Calculated properties

| compound | space group | theory | enthalpy of formation [eV per atom] |
|---|---|---|---|
| K2Sn2S3 | No. 199 | r²SCAN+rVV10 | -0.91 |